First-principles data

Fe2LiO3 (space group Immm, No. 71)
functional: DFT (r2SCAN)
unit cell volume (Z = 2): 109.2 Å³

GdLiRb2H6 (space group Fm-3m, No. 225)
functional: r2SCAN+rVV10
unit cell volume (40 atoms): 662.4 Å³
volume per atom: 16.56 Å³

Mn2SrO4 (space group P2_1/c, No. 14)
functional: r2SCAN+U+rVV10
cell volume V: 180.7 Å³
number of atoms in the cell: 14

GaHg2AgF6 (space group P-1, No. 2)
functional: DFT (r2SCAN)
cell volume: 145.9 Å³
number of atoms in the cell: 10

SnRhCa (space group Pnma, No. 62)
functional: DFT (r2SCAN)
unit cell volume: 261.1 Å³
number of formula units Z: 4
volume per atom: 21.76 Å³

Sr2STe (space group P4/mmm, No. 123)
functional: DFT-PBEsol
cell volume V (4 atoms): 126.5 Å³

NiCaCN (space group P4/nmm, No. 129)
functional: MACE-MPA-0 (machine-learned potential)
unit cell volume: 91.65 Å³
number of atoms in the cell: 8
volume per atom: 11.46 Å³

Hg2CdS3 (space group Cc, No. 9)
functional: DFT (r2SCAN)
unit cell volume (Z = 4): 622.2 Å³
volume per atom: 25.92 Å³

Sn4SeS3 (space group Pm, No. 6)
functional: DFT (r2SCAN)
unit cell volume (8 atoms): 207.2 Å³

Ca2YZn6 (space group P6/mmm)
functional: DFT (r2SCAN)
unit-cell volume: 187.7 Å³
number of atoms in the cell: 9
volume per atom: 20.85 Å³

ZnMg3Se4 (space group Cmmm, No. 65)
functional: SevenNet-0 (machine-learned potential)
cell volume: 330.0 Å³
number of atoms in the cell: 16

RhCeAsN (space group P4/nmm, No. 129)
functional: DFT (r2SCAN)
unit-cell volume (Z = 2): 137.4 Å³

AlGaAg2O4 (space group P-6m2, No. 187)
functional: DFT-PBE
unit-cell volume: 190.9 Å³
number of formula units Z: 2

gallium monoarsenide
functional: DFT-PBEsol
conventional cell volume: 181.2 Å³
number of atoms in the cell: 8

Mn2MgLiGeAs (space group P4/nmm, No. 129)
functional: DFT (r2SCAN)
cell volume V (Z = 2): 214.0 Å³

HgLi2GeS2Se2 (space group C2, No. 5)
functional: DFT (r2SCAN)
cell volume: 365.8 Å³
number of atoms in the cell: 16

Ni3MgO4 (space group R-3m, No. 166)
functional: DFT-PBEsol
conventional cell volume (hexagonal axes, 24 atoms): 212.0 Å³

NiV3 (space group Pm-3n, No. 223)
functional: MACE-MPA-0 (machine-learned potential)
cell volume V (Z = 2): 100.7 Å³
volume per atom: 12.58 Å³

Nb2ZrHfO8 (space group Cm, No. 8)
functional: SevenNet-0 (machine-learned potential)
cell volume: 329.7 Å³
number of atoms in the cell: 24
volume per atom: 13.74 Å³

CdZr3 (space group Pm-3m, No. 221)
functional: DFT-PBEsol
cell volume V: 84.27 Å³
number of formula units Z: 1

Ga4Zr3 (space group Immm, No. 71)
functional: DFT-PBEsol
cell volume: 255.1 Å³
number of atoms in the cell: 14

Tm5S7 (space group C2/m, No. 12)
functional: DFT (r2SCAN)
volume of the conventional unit cell: 521.8 Å³
number of atoms in the cell: 24
volume per atom: 21.74 Å³

double perovskite AgTlCs2Br6
functional: DFT-PBE
unit-cell volume: 1446 Å³
number of formula units Z: 4
volume per atom: 36.14 Å³

YTi3N4 (space group Pm-3m)
functional: DFT-PBEsol
cell volume (8 atoms): 84.54 Å³

InCdRbI4Br2 (space group C2, No. 5)
functional: DFT (r2SCAN)
unit-cell volume (18 atoms): 766.0 Å³
volume per atom: 42.56 Å³

Ti2MnGeO6 (space group R3, No. 146)
functional: r2SCAN+U
conventional cell volume (hexagonal axes): 351.3 Å³
number of atoms in the cell: 30
volume per atom: 11.71 Å³

HfZrCN (space group P3m1)
functional: DFT-PBE
unit cell volume (Z = 1): 51.27 Å³
volume per atom: 12.82 Å³

GaCuW2 (space group Pmmm, No. 47)
functional: optPBE-vdW
volume of the unit cell: 59.90 Å³
number of atoms in the cell: 4
volume per atom: 14.97 Å³

MnAs2 (space group Pa-3)
functional: DFT (r2SCAN)
cell volume V (Z = 4): 222.8 Å³

RuNi2Ta (space group Cmcm, No. 63)
functional: DFT-PBEsol
unit cell volume: 406.7 Å³
number of atoms in the cell: 32

Al3InSb4 (space group Pmm2, No. 25)
functional: PET-OMAD-S (machine-learned potential)
cell volume: 242.8 Å³
number of atoms in the cell: 8

strontium thioaluminate (space group P2_1, No. 4)
functional: DFT (r2SCAN)
unit cell volume: 347.2 Å³
number of atoms in the cell: 14